- rock-salt CsF in Fm-3m: r²SCAN magnetic moment per formula unit 0.00 μB